Within hybrid DFT (HSE06), monoclinic Al3PAsSb in Cm is found to have a calculated band gap of 1.5 eV. Within DFT (r2SCAN), orthorhombic AgNa2RbO2 in Pnnm is found to have an electron density of states mass of 0.89 m_e, an effective density of conduction states at 300 K of 2.1e+19 per cm³, a distance to the next conduction band of 1.14 eV, a hole mass of 9.5 m_e, a hole density of states mass of 18 m_e and an effective density of valence states at 300 K of 1.9e+21 per cm³. Within DFT (r2SCAN), the 193Ir Mössbauer spectrum of Y2Ir3AlSi4 in P-4m2 is found to have a mean isomer shift against Ir metal of 0.86 mm/s. A (11-26) slab of rhombohedral Ti3NiS6 in R-3 (terminated by 3 S over NiTi3) was studied in DFT (r2SCAN), where its outer atoms move out from slab middle (S) equals -0.02 Å. Within r2SCAN+rVV10, the (312) surface of Hf2Ag in I4/mcm is found to have a surface energy of 1.9 J/m². Within rev-vdW-DF2, tetragonal SnPd3 in I4/mmm is found to have a density of states within about 0.2 eV of the Fermi level of 0.350 states/eV per atom and a mean Fermi velocity of 7.877 10⁵ m/s. Within hybrid DFT (HSE06), Ge on Al's site next to Y on Al's site in α-Al2O3 in R-3c (remark: Ge_Al–Y_Al(-3) may not be converged; some electrons of Ge_Al–Y_Al(-3) may be the host's own) is found to have a net spin moment (charge -3) of 0 μB. tetragonal FeLiCl4 in I-4 was studied in PET-OMat-S (machine-learned potential) (remark: doubtful: it relaxed to a cell whose proportions differ from the given one's by over 8%), where its elastic constant C44 equals 4.45 GPa, its Poisson's ratio (Hill average) equals 0.174, its longitudinal speed of sound in a polycrystal equals 2.061 km/s, its transverse speed of sound in a polycrystal equals 1.295 km/s and its elastic Debye temperature equals 136.1 K.